Simulation summary

Cd6PdO8 [Fm-3m] / r²SCAN / unit cell volume 808.2 Å³ / number of formula units Z 4
Mg7Ag2In [P3m1, No. 156] / r²SCAN / unit cell volume (Z = 1) 223.9 Å³ / volume per atom 22.39 Å³
ZrRuNiSi2 [I-4m2, No. 119] / GGA-PBE / unit cell volume (10 atoms) 147.0 Å³ / volume per atom 14.70 Å³
Co2NiSi6 [Immm, No. 71] / GFN1-xTB (tight binding) / unit cell volume (18 atoms) 251.4 Å³